First-principles data

spinel CdFe2O4 in Fd-3m, #227; revPBE; unit-cell volume (56 atoms): 693.8 Å³
NdNi2Ge2 in I4/mmm; DFT (r2SCAN); cell volume (10 atoms): 166.7 Å³
Mn2As5P3 in P1; r²SCAN+rVV10; conventional cell volume: 165.4 Å³; number of atoms in the cell: 10
TiTaMo2 in Fm-3m; DFT-PBE; cell volume V (16 atoms): 262.3 Å³; volume per atom: 16.39 Å³